[r2SCAN+U] V2SiO5 (space group Fddd), (001) facet, outermost layer half a layer of V, subsurface 2 O, from the bulk band edges: surface ionization energy = 5.44 eV
[r2SCAN+rVV10] Tl2CdCl4 (space group Pbam): gap slope with pressure = -248 meV/GPa, calculated gap slope with log volume = 5.50 eV, calculated least direct gap slope with log volume = 5.65 eV, hydrostatic bulk modulus = 22.2 GPa
[MACE-MPA-0 (machine-learned potential)] Sn5Pb2Si3 (space group Imm2) (remark: doubtful: it relaxed to a cell whose proportions differ from the given one's by over 8%; without LO-TO splitting): highest zone-center phonon frequency = 338 cm-1
[HSE06] MgSc2Au4Al (space group R-3m), neutral vacant Sc site, 32-atom simulation cell, with respect to the elemental phases (remark: doubtful: it includes the strain energy of another functional's geometry): formation energy = 2.71 eV
[r2SCAN+rVV10] diindium pentatelluride(II): energy above hull = 0.0 meV/atom, cohesive energy = 2.85 eV/atom, density = 5.89 g/cm³, formation energy with spin-orbit coupling = -0.302 eV/atom; vs measured: In2Te5 (phase not stated): formation enthalpy -175.3 kJ/mol (298.15 K)
[r2SCAN] Zr2Co3Al (space group P6_3/mmc): elastic constant (C11) = 254 GPa, elastic constant (C12) = 71.9 GPa, elastic constant (C13) = 84.4 GPa, elastic constant (C33) = 216 GPa, elastic constant (C44) = 25.3 GPa
[r2SCAN+DMFT at 600 K, paramagnetic, with an assumed rate for phonons] La2Rh2O7 (space group Fd-3m), double counting: following, bands: r2scan, kelvin: 600: resistivity at 600 K by DMFT = 473 μΩ cm
[vdW-DF3-opt1] SrSb4O6Br2 (space group I4/mmm), -1.5% equibiaxial strain in (001): volume = 17.5 Å³/atom